Simulation summary

amorphous In2O3, H on O's site, mean over sites, Fermi level at the valence band's top, against H2 molecules and O2 molecules; r2SCAN (remark: the same calculation in HSE06 failed its lab check; a learned potential made the glass); E_f (q = +1): 1.29 eV